First-principles data

compound, symmetry, theory, unit cell volume (Z = 1) [Å³]
F4InKRb2, "Pm, #6", r²SCAN, 172.4